Computed values

When BaPTe3 in P21/c is calculated with r²SCAN+rVV10, the shear modulus is 9.0 GPa, the Young's modulus is 24.2 GPa, the Poisson ratio is 0.35, the density is 5.23 g/cm³, the hydrostatic bulk modulus is 26.2 GPa and the universal anisotropy index is 2.6.